compound  symmetry  functional  remark  result
Ba2SiGeSe6  C2, no. 5  PBEsol  -  volume of the unit cell 563.0 Å³; number of formula units Z 2
LiNbOsGe  F-43m  SCAN  -  unit-cell volume (16 atoms) 224.5 Å³; volume per atom 14.03 Å³
Cu4Zn2SiGeSe5S3  P1  HSE06  -  cell volume V 329.5 Å³; number of formula units Z 1
AlInP2  P3m1, no. 156  PBE  -  unit cell volume (4 atoms) 93.97 Å³
SmB2C2  P4/mbm  r²SCAN  -  unit cell volume (10 atoms) 110.7 Å³
WCl3  R-3c, no. 167  r2SCAN+U  -  volume of the conventional unit cell (hexagonal axes) 549.1 Å³; number of formula units Z 6; volume per atom 22.88 Å³
MgCaSi3  Pmn21, no. 31  TM  -  volume of the conventional unit cell 219.0 Å³; number of atoms in the cell 10; volume per atom 21.90 Å³
Cu2ScYO2Se2  P4mm, no. 99  PBEsol  -  unit cell volume 121.2 Å³; number of atoms in the cell 8
Mg2Cs3Cl7  I4/mmm, no. 139  r2SCAN+rVV10  -  cell volume (Z = 2) 684.5 Å³
CdAg2SiS4  I-4, no. 82  r2SCAN+rVV10  -  conventional cell volume (16 atoms) 351.4 Å³
Au3Mn2  I4/mmm, no. 139  r²SCAN  -  cell volume V 166.6 Å³; number of formula units Z 2
orthorhombic MgSiO3 perovskite  -  rigid-ion Morse (force field)  -  unit cell volume (20 atoms) 173.7 Å³
Pd2ZrSc3  P4/mmm, no. 123  r²SCAN  -  unit cell volume 119.0 Å³; number of formula units Z 1
IrSF  R3m, no. 160  r2SCAN+rVV10  -  unit cell volume (hexagonal axes) 141.7 Å³; number of atoms in the cell 9
Sc2SnTe4  I-4m2, no. 119  PET-OMAD-S (machine-learned potential)  -  conventional cell volume (14 atoms) 418.5 Å³
Zn3Sr2Ge  Pmm2, no. 25  HSE06  -  unit-cell volume 154.5 Å³; number of formula units Z 1
SrBF5  Amm2, no. 38  PET-MAD-S 1.6 (machine-learned potential)  -  volume of the conventional unit cell 170.8 Å³; number of formula units Z 2
L12 Cu3Fe  Pm-3m, no. 221  MACE-MPA-0 (machine-learned potential)  not the ground state  volume of the conventional unit cell 48.87 Å³; number of formula units Z 1
V2Se  P4/nmm, no. 129  r2SCAN+rVV10  -  unit cell volume (6 atoms) 95.34 Å³; volume per atom 15.89 Å³
CdSc2S4  Fd-3m  SCAN  -  unit-cell volume (56 atoms) 1243 Å³
PuNa2Cs3Br9  P-3m1, no. 164  r2SCAN+rVV10  -  unit cell volume 538.8 Å³; number of atoms in the cell 15
HfBa2OS3  Immm, no. 71  HSE06  -  unit cell volume 338.2 Å³; number of atoms in the cell 14
Sn3Ni2Co  P-3m1, no. 164  r2SCAN+rVV10  -  unit cell volume (6 atoms) 91.53 Å³
LaPd2Al3  P6/mmm  PBEsol  -  unit cell volume (Z = 1) 109.3 Å³
ZnBa2Se3  Pnma, no. 62  r2SCAN+rVV10  -  cell volume 707.3 Å³; number of atoms in the cell 24
Na3AsS4  I-43m  HSE06  -  volume of the conventional unit cell (16 atoms) 354.2 Å³
Al7Ru8Ta2Si  Amm2, no. 38  r²SCAN  -  cell volume V 500.4 Å³; number of atoms in the cell 36
PdTeBrCl  P-1  r2SCAN+rVV10  -  unit-cell volume (8 atoms) 203.8 Å³
Ca3SnO4  P-1  r²SCAN  -  volume of the conventional unit cell (80 atoms) 1216 Å³; volume per atom 15.20 Å³
MnMoSb2  P-3m1, no. 164  r2SCAN+rVV10  -  cell volume 85.80 Å³; number of formula units Z 1
BaPdInGa  R3m  r2SCAN+SOC  -  conventional cell volume (hexagonal axes, Z = 3) 323.5 Å³
Fe6NaGe6  P6/mmm, no. 191  r²SCAN  -  unit cell volume (Z = 1) 181.6 Å³